rhombohedral MnSc2SnO6 [R3], for T = 600 K by r2SCAN+U -> a-axis lattice thermal conductivity of a single 100 nm grain 3.2 W m-1 K-1, grain-interior phonon thermal conductivity parallel to b at 100 nm grain size 3.2 W m-1 K-1, lattice thermal conductivity along the c axis within a single 100 nm grain 3.1 W m-1 K-1
β-CrPO4, for T = 300 K by r2SCAN+U -> a-axis lattice thermal conductivity of a single 100 nm grain 22 W m-1 K-1, grain-interior phonon thermal conductivity parallel to b at 100 nm grain size 14 W m-1 K-1, lattice thermal conductivity along the c axis within a single 100 nm grain 17 W m-1 K-1